First-principles data

[r²SCAN] Cu₂MgO₄ in Fd-3m, No. 227: field gradient's asymmetry (O) = 0.00, quadrupole coupling size (O) = 1.03 MHz, highest NQR line (O) = 0.309 MHz
[OFR2] Ga3Al4Sb7 in R3m: electron effective mass = 0.05 m_e
[r2SCAN+rVV10] HgCd₂S₃ in Cmc2₁, No. 36, at 300 K: cubic forces at classical thermal displacements percent of harmonic = 25, four phonon percent of heat carrying phonons scattering = 33, tunnelling percent of conductivity = 10
[r2SCAN+rVV10] Na₂HgTe₂ in Ibam, No. 72: mean Bader basin volume (Na) = 10.7 Å³, mean Bader basin volume (Hg) = 26.8 Å³, mean Bader basin volume (Te) = 52.1 Å³
[r²SCAN] Ca₂Au₃Ga₆ in P-62m, No. 189: bulk modulus = 75 GPa
[r²SCAN] La₂Pt₃CuAs₄ in P-4m2, No. 115: plasma frequency = 3.45 eV, rms Fermi velocity = 5.64 ×10⁵ m/s, resistivity times mean free path = 25.6 ×10⁻¹⁶ Ω m², lowest plasma frequency = 2.28 eV, highest plasma frequency = 3.90 eV, resistivity times mean free path along best axis = 20.3 ×10⁻¹⁶ Ω m²
[HSE] SrHfSb2 in R3m: theoretical band gap with spin-orbit coupling = 0.00 eV
[r2SCAN+rVV10] Na2In2SeS3 in C2: electron density of states mass = 0.28 m_e, effective density of conduction states at 300 K = 3.7e+18 per cm³, distance to the next conduction band = 1.56 eV, hole mass = 0.87 m_e, hole density of states mass = 0.90 m_e, effective density of valence states at 300 K = 2.1e+19 per cm³
[r2SCAN+rVV10] GaS in C2/c, No. 15: magnetic moment = 0.00 μB/atom
[r²SCAN] CaFeSi in P4/nmm, No. 129: Neel temperature = 297 K, mean field temperature = 512 K, Curie Weiss temperature = -668 K, magnon bandwidth = 333 meV, fastest magnon speed = 100 km/s, slowest magnon speed = 23 km/s
[r²SCAN] Sc2Pd2In in P4/mbm, (100) surface, ending in Pd over Sc: work function = 3.94 eV
[r²SCAN] Sc₆IrZn₅ in Cmmm, No. 65: electrons per atom (filled shells, Sc 3d) = 2.1, band centre from the Fermi level (filled shells, Sc 3d) = -1.81 eV, electrons per atom (filled shells, Ir 5d) = 8.1, band centre from the Fermi level (filled shells, Ir 5d) = -2.94 eV, electrons per atom (filled shells, Zn 3d) = 9.9, band centre from the Fermi level (filled shells, Zn 3d) = -7.29 eV